Calculations on SrLa$_{2}$SnC in #123 with r2SCAN yield an average Bader volume per Sr atom of 20.0 Å³, an average Bader volume per La atom of 25.7 Å³, an average Bader volume per Sn atom of 53.8 Å³ and an average Bader volume per C atom of 19.9 Å³. With PET-MAD-S 1.6 (machine-learned potential), we obtain for Al2AsBi in I-42d a wavenumber of the lowest-lying optical phonon at the Brillouin zone centre (negative if imaginary) of 57.74 cm^-1. Calculations on Sr2CaTe3 in P-3m1 with PET-OMAD-S (machine-learned potential) yield an elastic tensor component C$_{44}$ of 30.16 GPa, a Voigt-Reuss-Hill Poisson ratio ν$_{VRH}$ of 0.246, an isotropic aggregate V$_{P}$ of 3.703 km/s, an aggregate shear-wave velocity V$_{S}$ of 2.150 km/s and a θ$_{D}$ from elastic constants of 218.6 K. Calculations on La$_{2}$Ni$_{3}$Pd$_{2}$Au$_{2}$ in #42 with PBEsol yield a mean density of states in a window of roughly ±0.4 eV centred on E$_{F}$ of 0.630 states/eV per atom.